Q: What does DFT-PBEsol give for cadmium aluminate [P-42m, tetragonal]?
A: The volume of the unit cell is 91.96 Å³, the number of atoms in the cell is 7 and the volume per atom is 13.14 Å³.